crystal & symmetry & case & theory & remark & result \\
\hline
Y2Ni8SnGe & Immm & - & HSE06 & - & calculated electronic band gap 0.00 eV \\
Hf6PtSn2 & P-62m & - & r2SCAN & - & occupation n_5p per Sn atom 3.0; barycentre of the filled part of the Sn 5p band referenced to the Fermi energy -3.06 eV \\
Y6UO12 & R-3 & - & r2SCAN & - & E_f -3.83 eV/atom \\
Cr5O12 & Pbcn & - & r²SCAN+U & - & energy above the convex hull 15 meV per atom; density 3.71 g cm⁻³ \\
Ca12Fe4GaAl3Zr8Si4O48 & C2 & - & r²SCAN+U & - & E_f -3.31 eV/atom \\
ZnBeSe2 & Cm & holes & HSE06+SOC & - & thermoelectric power (TEP) at 900 K with doping of 1e+18 per cubic centimetre 646 μV/K; thermoelectric power (TEP) at 900 K with doping of 1e+19 per cubic centimetre 449 μV/K; thermoelectric power (TEP) at 900 K with doping of 1e+20 per cubic centimetre 264 μV/K; thermoelectric power (TEP) at 900 K with doping of 1e+21 per cubic centimetre 119 μV/K \\
6H-perovskite Ba3FeIr2O9 & - & (10-10) surface, top layer a half layer of Ba2Fe2, then O & r2SCAN & - & WF 3.40 eV \\
NdRhSn & P-62m & - & r2SCAN & - & single-crystal elastic constant C11 140 GPa; single-crystal elastic constant C12 94.5 GPa; single-crystal elastic constant C13 86.0 GPa; single-crystal elastic constant C33 156 GPa; single-crystal elastic constant C44 48.7 GPa \\
CrRh3As4 & Pm & - & r2SCAN & - & single-crystal elastic constant C44 61.8 GPa; single-crystal elastic constant C55 80.1 GPa; single-crystal elastic constant C66 74.5 GPa; single-crystal elastic constant C15 5.0 GPa; single-crystal elastic constant C25 5.6 GPa; single-crystal elastic constant C35 3.3 GPa \\
YCu3Te3 & R-3 & - & r2SCAN & - & energy separation between the two highest valence bands 0.00 eV \\
Ag3VSe3S & R3m & - & HSE06+SOC & - & equilibrium electron-hole pair density of the undoped crystal at 900 K 4.2e+16 cm^-3 \\
Fe2Co3Ni2 & C2/m & (112) surface, ending in Fe2Co3Ni2 over Fe2Co3Ni2 & r2SCAN & - & surface formation energy 2.29 J/m² \\
Cu10Mn2Sb4S13 & I-42m & - & HSE06 & - & largest local moment 4.27 μ_B; μ_0M_s 0.00 T; E(lowest non-FM order) − E(FM) -20 meV per magnetic atom \\
SrFe4Am3O12 & Pm & - & r²SCAN+U & - & E_f -2.50 eV/atom \\
Fe2Co3 & I4/mmm & - & the RPA on formation and cohesion (on r²SCAN's orbitals) & from ferromagnetic hcp Co & compound formation energy from RPA total energies -0.09 eV/atom \\
MoS2 & R-3m & with the lattice vectors of HfS2 & rVV10 & doubtful & lowest optical phonon frequency at Γ (imaginary shown as negative) 172.1 cm⁻¹ \\
PtCu5 & Cm & - & r2SCAN & - & reflectivity (450 nm) 58 %; reflectivity (550 nm) 66 %; reflectivity (633 nm) 67 %; reflectivity (650 nm) 66 % \\
V7Au & Pm-3 & - & r2SCAN & - & ⟨V_Bader⟩(V) 12.6 Å3; ⟨V_Bader⟩(Au) 22.2 Å3 \\
Ca8PdAu2 & C2/m & - & r2SCAN & - & calculated electronic band gap 0.00 eV \\
Zn4BeS5 & I-4m2 & hole carriers & r²SCAN+SOC & - & thermoelectric power (TEP) at 900 K with doping of 1e+18 per cubic centimetre 705 μV/K; thermoelectric power (TEP) at 900 K with doping of 1e+19 per cubic centimetre 507 μV/K; thermoelectric power (TEP) at 900 K with doping of 1e+20 per cubic centimetre 313 μV/K; thermoelectric power (TEP) at 900 K with doping of 1e+21 per cubic centimetre 147 μV/K \\
Hf4C3N & R-3m & - & r2SCAN & - & mean Bader charge on hafnium atoms 2.08 e; mean Bader charge on carbon atoms -2.14 e; mean Bader charge on nitrogen atoms -1.91 e \\
CrMo2Te2Se4 & Pc & - & r²SCAN+rVV10 & - & Mo–Se nearest-neighbor distance 2.54 Å; Cr–Te nearest-neighbor distance 2.67 Å \\
NaPu2Cl8 & C2/m & - & r²SCAN+rVV10 & - & mean atomic volume 28.2 Å³ per atom \\
fluorite-type PtGa2 & Fm-3m & (100) surface, ending in half a plane of Pt over 2 Ga & r2SCAN & - & WF 4.76 eV \\